DFT results

Task: estimate the HSE06 result for orthorhombic Cu3MnSe2S2 (Cmm2).
Answer: conventional cell volume (Z = 2) 350.1 Å³

Q: What does MS-PBEl give for tetragonal CsC2 (I4/mmm)?
A: The unit cell volume (Z = 2) is 198.1 Å³.

Task: estimate the PW91 result for wurtzite indium arsenide (P63mc).
Answer: unit cell volume 118.4 Å³ and number of atoms in the cell 4

Task: estimate the LDA result for cubic In4SbN3 (P-43m).
Answer: volume of the conventional unit cell 153.5 Å³ and number of atoms in the cell 8